DFT results

compound & space group & functional & remark & result \\
\hline
AsGa$_2$InN$_2$ & Cm & PBEsol & - & volume of the conventional unit cell (12 atoms) 190.1 Å³ \\
AlO$_4$W & P2$_1$/c & HSE06 & - & cell volume 120.9 Å³; number of atoms in the cell 12; volume per atom 10.07 Å³ \\
CdCoCr$_4$O$_8$ & F$\bar{4}$3m & PET-OMat-S (machine-learned potential) & not the ground state & volume of the unit cell (Z = 4) 643.2 Å³ \\
cadmium telluride & P6$_4$22 & SevenNet-0 (machine-learned potential) & - & unit cell volume (6 atoms) 194.8 Å³ \\
NaRb$_2$S$_4$Ta & I$\bar{4}$2m & r2SCAN+rVV10 & - & unit-cell volume 449.9 Å³; number of formula units Z 2 \\
Ag$_2$Au$_3$In & P$\bar{6}$m2 & PET-OMat-S (machine-learned potential) & - & unit cell volume 113.1 Å³; number of formula units Z 1 \\
lanthanum tungsten nitride & P2$_1$/m & PET-OMAD-S (machine-learned potential) & doubtful: it relaxed to a cell whose proportions differ from the given one's by over 8% & unit cell volume 175.8 Å³; number of atoms in the cell 10 \\
AuC$_4$Cs$_3$N$_4$ & R3c & r2SCAN0 & - & unit cell volume (hexagonal axes) 1822 Å³; number of atoms in the cell 72 \\
BCoO$_5$Ru & P2$_1$/c & r2SCAN+U & - & unit cell volume 605.4 Å³; number of atoms in the cell 64 \\
MgMnSi & P4/nmm & PBEsol & - & cell volume V 90.66 Å³; number of formula units Z 2 \\
AgHg$_2$InSSe$_3$ & Cm & LDA & - & unit-cell volume (16 atoms) 424.7 Å³ \\
GeSe$_2$Sn$_2$Te & Fmm2 & PET-OMat-S (machine-learned potential) & - & cell volume (24 atoms) 669.8 Å³ \\